rhombohedral Ti3C2 (R-3m, no. 166) by DFT-PBEsol → room-temperature resistivity 17 micro-ohm cm
tetragonal Sr2ZnGa3Al4 (P-4m2, no. 115) by DFT-PBEsol → room-temperature resistivity 23 micro-ohm cm
orthorhombic TaVMo2 (Cmmm, no. 65) by DFT (r2SCAN) → room-temperature resistivity 9 micro-ohm cm
orthorhombic Nb8Ge (Fmmm, no. 69) by DFT (r2SCAN) → room-temperature resistivity 77 micro-ohm cm
cubic CaAu5 (F-43m, no. 216) by PBEsol+SOC → room-temperature resistivity 30 micro-ohm cm
orthorhombic GdTe3 (Cmcm, no. 63) by DFT-PBEsol → room-temperature resistivity 13 micro-ohm cm
cubic MgLaCuZn (F-43m, no. 216), using the MgScCuZn cell parameters by DFT-PBEsol → room-temperature resistivity 22 micro-ohm cm
V6Mo (R-3) by DFT-PBEsol → room-temperature resistivity 26 micro-ohm cm